Computed values

Ti5Nb5Ge6 in Amm2 by DFT-r2SCAN => average interband ε₂ between 800 and 2500 nm 36
chromium(IV) fluoride in P21/c by r²SCAN+U+rVV10 => shear modulus 29.0 GPa, Young's modulus 68.5 GPa, Poisson's ratio ν 0.18, ρ_calc 3.69 g/cc, incompressibility K 31.0 GPa, universal anisotropy 3.2 [lab value: CrF4 (amorphous): density = 2.89 g/cm³]
MnV2ZrO6 in R3, Cd at the vanadium position (Cd_V) (site 1 of 2), 1 in every 8 substituted by DFT-r2SCAN => net spin magnetic moment per cell 7 μ_B, max. atomic spin moment m_s 4.287 μ_B
Ni3Cu in C2/m by r²SCAN+SOC => hardness parameter κ 0.94, theoretical maximum energy product 58 kJ/m³, spin magnetization μ₀M 0.54 T
CaPuTe2 in P-3m1 by r²SCAN+rVV10 => magnitude of m_s(Pu) with SOC 5.18 μ_B, net spin moment with SOC 5.72 μB per formula unit
Ag2BiCl6 in P42/mnm by r²SCAN+rVV10 => total DOS at the Fermi energy calculated with SOC 0.50 per eV per atom
La4Ni2InB6 in R-3m by DFT-r2SCAN => bulk resistivity times mean free path along the axis where the product is largest 36.4 ×10⁻¹⁶ Ω m²
Fe3AuAl4 in P4/mmm by r²SCAN+SOC => spin magnetization μ₀M 0.21 T
InZr2TiN5 in Pmn21 by DFT-r2SCAN => E_f -1.3 eV atom⁻¹
Pb2SnCdTe4 in C2/m by SevenNet-l3i5 (machine-learned potential) (remark: without LO-TO splitting) => highest optical phonon frequency at Γ 114 cm^-1
Y2Zn2In in P4/mbm, Sc at the Y position (Sc_Y), 1 in every 12 substituted by DFT-PBEsol => ΔE_sub 0.2 eV
cadmium polonide in F-43m, temperature: 300 by r²SCAN+rVV10 => relative weight of four-phonon processes in the scattering of heat-conducting phonons at room temperature (r2SCAN Boltzmann transport) 65.7 %, phonon mean free path at 50% cumulative lattice thermal conductivity at room temperature (BTE, r2SCAN) 95.9 nm
C24H24N2O2 in P-1 by DFT-HSE06 => calculated energy gap 1.6 eV
24R-carborundum, Al at the C position (Al_C), 3a (0, 0, 0.24) by r²SCAN with HSE06 band edges (remark: further charges may be stable) => free-to-bound emission linewidth at room temperature (hole capture in charge state -1) 0.41 eV
nitronium nitrate (nitrogen(V) oxide) in P63/mmc, at p = 2 GPa by r²SCAN+D4 => calculated direct gap E_g,dir 1.764 eV
YHf2N3 in P-3m1 by DFT-r2SCAN => electron-phonon resistivity at 300 K 15 uOhm cm
CaMg3SiN4 in I41/a, Ca on Mg's site, site 16f at 0.01 0.38 0.32, in the growth that favours it most by r²SCAN with HSE06 band edges => formation energy E_f of the defect with charge -1 for a Fermi level at the top of the valence band 4.53 eV, formation energy E_f of the defect with charge -2 for a Fermi level at the top of the valence band 8.61 eV
Al2PbBr6 in R3 by PBEsol+D3(BJ) (remark: doubtful: it includes the strain energy of another functional's geometry) => E_f -1.1 eV atom⁻¹
Cs3PS3 in R3m by MACE-MPA-0 (machine-learned potential) => E_f -0.9 eV atom⁻¹
V5Ru in Cmmm by DFT-PBEsol => density of states within about 0.2 eV of the Fermi energy 0.968 states/eV per atom, modulus of rigidity (Hill average) 67.34 GPa, aggregate Young's modulus Y (VRH) 183.9 GPa, ħω_p (directional average) 6.224 eV, directionally averaged resistivity–mean free path product 6.203 10⁻¹⁶ Ω m², Poisson's ratio ν_H in the Hill approximation 0.365
SmMg2H7 in P41212 by DFT-r2SCAN (remark: 4f levels left out) => convex hull distance ΔE_hull 33 meV atom⁻¹, ρ_calc 3.81 g/cc
Li4CaSb2 in R-3m by DFT (LDA) => hole conductivity effective mass (directional harmonic mean) 0.265 m₀
C26H24Cl2FeN8O10S2 in P-1 by r²SCAN+rVV10 => per-atom electron population of the occupied Fe(3d) states 6.5, occupied Fe 3d band center relative to the valence band maximum -0.67 eV, per-atom electron population of the occupied C(2p) states 2.6, occupied C 2p band center relative to the valence band maximum -5.84 eV, per-atom electron population of the occupied O(2p) states 4.6, occupied O 2p band center relative to the valence band maximum -4.76 eV
indium gallium zinc oxide in P2/m, complex of an interstitial F atom and an interstitial F atom (F_i–F_i), long-range-ordered alloy by DFT-HSE06 => metastable trap level E_t − E_v (-1/0) 2.13 eV, metastable trap depth E_c − E_t (-1/0) 0.85 eV, metastable trap level E_t − E_v (-2/-1) 1.76 eV, metastable trap depth E_c − E_t (-2/-1) 1.22 eV